compound & space group & system & functional & remark & result \\
\hline
Cu$_{4}$YZn$_{2}$ & I4/mmm & - & r²SCAN & - & density of states within about 0.2 eV of the Fermi level 0.452 states/eV per atom \\
InSe$_{3}$Sn$_{2}$ & Immm & - & r²SCAN+rVV10 & - & field gradient Vzz (In) -0.87 ×10²¹ V/m²; field gradient's asymmetry (In) 0.02; quadrupole coupling size (In) 16.3 MHz; highest NQR line (In) 2.71 MHz; field gradient Vzz (Sn) -0.35 ×10²¹ V/m²; field gradient's asymmetry (Sn) 0.19 \\
SiTe & C2 & sheet, 1 layer & r²SCAN+rVV10 & - & surface ionization energy 4.35 eV \\
orthorhombic F$_{2}$Sr & - & - & r²SCAN & - & field gradient Vzz (Sr) -4.42 ×10²¹ V/m²; field gradient's asymmetry (Sr) 0.73; quadrupole coupling size (Sr) 32.6 MHz; highest NQR line (Sr) 5.19 MHz \\
MnTa$_{2}$V & P4/mmm & - & r²SCAN & - & electrons per atom (filled shells, Ta 5d) 4.1; band centre from the Fermi level (filled shells, Ta 5d) -2.30 eV; electrons per atom (filled shells, V 3d) 3.9; band centre from the Fermi level (filled shells, V 3d) -1.50 eV; electrons per atom (filled shells, Mn 3d) 6.0; band centre from the Fermi level (filled shells, Mn 3d) -1.76 eV \\
AgBaMnP & P4/nmm & - & r²SCAN & - & log moment slope with log volume 0.45; hydrostatic bulk modulus 44.9 GPa \\
Ag$_{7}$LaZn$_{5}$ & Imm2 & - & r²SCAN & - & volume 17.5 Å³/atom \\
AsMgRu & P-62m & - & r²SCAN & - & states at the Fermi level per eV per atom of its element (Ru 4d) 0.57; states at the Fermi level per eV per atom of its element (As 4s) 0.008; states at the Fermi level per eV per atom of its element (As 4p) 0.29 \\
Lu$_{2}$SeSn & R-3m & - & r²SCAN & - & bulk modulus 63 GPa \\
Au$_{4}$Zn (10-11) & R-3m & 10.0 Å film & vdW-DF2 & doubtful: it includes the strain energy of another functional's geometry & surface energy 0.22 J/m2 \\
Re2Se3Te & P3m1 & - & TPSS & - & density of states within about 0.2 eV of the Fermi level 1.006 states/eV per atom \\
Al$_{2}$Co$_{2}$Ti & - & (100)-cut slab, about 11 Å thick, with Cu for the outermost Al & GGA-PBEsol & - & density of states within about 0.2 eV of the Fermi level 0.778 states/eV per atom; spin polarisation near the Fermi level -8.16 %; largest spin moment on one atom 1.107 μB \\